Computed values

With GLLB-SC, we obtain for SrCaSnPbTe4 (P2/m) (+2% uniaxial strain along [010]) a calculated smallest direct gap of 2.124 eV.